Computed values

cubic Sc₄Cu₃Au in Im3̄m was studied in DFT-r2SCAN, where its unit cell volume equals 283.5 Å³, its number of atoms in the cell equals 16 and its volume per atom equals 17.72 Å³.